First-principles data

[r2SCAN meta-GGA] Mg3Pt2Sn2 (P63/mmc): λ_dip (reflectance) = 610 nm, dip reflectivity R_dip = 57 %
[r2SCAN+rVV10] hexagonal YCu5(0001) covered by face-centered cubic Pt(111): work of separation per unit area = 4.96 J/m^2, closest atomic contact across the interface = 2.60 angstrom, Φ(film) − Φ(substrate) = 1.61 eV
[r2SCAN+rVV10] a-Si0.151C0.849:H (14 at.% H, 2.051 g/cc) (remark: a learned potential made the glass; this method failed its lab check; its conductivities tend to be low): κAF at 300 K = 1.08 W/mK, thermal diffusivity a (T = 300 K) = 0.647 mm²/s
[DFT-LDA] Ti2Nb2CN3 (P4mm), S substituting for N (site 3 of 3), 1 in 12: average DOS within approximately ±0.4 eV of the Fermi level = 0.437 states/eV per atom
[r2SCAN meta-GGA] NbO12P2SY (Cc, monoclinic): EFG Vzz (S) = -2.45 ×10²¹ V/m², S quadrupolar asymmetry parameter ηQ = 0.47, absolute value of the nuclear quadrupole coupling constant of sulfur = 4.12 MHz, S NQR frequency ν_NQR (highest line) = 2.13 MHz
[DFT (PBEsol)] CdNiSe4Sn (I-4, tetragonal), on the lattice of CdZnSnSe4: lowest q = 0 optical phonon frequency ν_opt (minus sign if imaginary) = 51.81 cm⁻¹
[r2SCAN meta-GGA] Cu4MgSn (F-43m, cubic): net magnetic moment μ = 0.00 Bohr magnetons per atom
[r2SCAN shifted to the HSE06 gap] F2Mn2ORa2Se2 (I4/mmm, tetragonal): RI (long-wavelength limit) = 2.16, electronic dielectric constant = 4.65, refractive index n (λ = 589 nm) = 2.25, Δn(λ → ∞) = 0.075, birefringence Δn at 589 nm = 0.102, Abbe number Vd = 15